SrH2 in Fm-3m / DSH / calculated band gap: 2.84 eV
YTi2Pt9 in P4/mmm / r2SCAN / calculated band gap: 0.00 eV
CuSeO3 in P21/m / r2SCAN+U+rVV10 / calculated band gap: 1.76 eV; vs measured: CuSeO3 (phase not stated): band gap = 3.9 eV
C₁₄H₁₆CdN₂O₆S in C2/c / HSE06 / calculated band gap: 3.51 eV
(112̄0) intermetallic Ni₂AgCuAl₆ surface in P3m1, d_slab = 4.1 Å / HSE06 / calculated band gap: 0.00 eV
Rb₃Sc(PO₄)₂ in P3̄m1 / r2SCAN / calculated band gap: 4.82 eV
thallium lanthanum neptunium oxide (Tl₄LaNp₃O₁₂) in Im3̄m / r2SCAN / calculated band gap: 0.48 eV
C₆H₉N₅O₄ in P1̄ / HSE06 / calculated band gap: 4.90 eV
Cu6AuAl2 in P-1 / r2SCAN / calculated band gap: 0.00 eV
magnesium mercury zinc telluride (MgHgZn₃Te₅) in R3m / HSE06 / calculated band gap: 1.32 eV
erbium iron nitride (ErFe₃N₄) in Amm2 / r2SCAN (remark: 4f levels left out) / calculated band gap: 0.00 eV
SnPbGe₄S₂Te₄ in Cm, biaxially strained by +3% in the (001) plane / BLYP / calculated band gap: 0.48 eV
lithium strontium orthosilicate in I4̄2m / HSE06 / calculated band gap: 6.94 eV
Rb2CoNp3O12 in R-3m / HSE06 / calculated band gap: 2.74 eV
Au3BiSe4 in I-42m / PBEsol / calculated band gap: 0.00 eV
Li5PS in P4/mmm, -0.8% uniaxial strain along [001] / vdW-DF-cx / calculated band gap: 1.52 eV